Calculated properties

MgVGe (space group P4/nmm) was studied in GGA-PBEsol, where its unit cell volume equals 98.27 Å³ and its number of atoms in the cell equals 6.
Within r²SCAN, NaGdCl4 (space group P-1) is found to have a unit cell volume (12 atoms) of 308.5 Å³.
LiAgCl2 (space group R3m) was studied in GGA-PBEsol, where its unit cell volume (hexagonal axes) equals 274.5 Å³ and its number of atoms in the cell equals 12.
Within HSE, CaNi3ZnAl (space group P2/m, No. 10) is found to have a unit cell volume of 89.81 Å³ and a number of formula units Z of 1.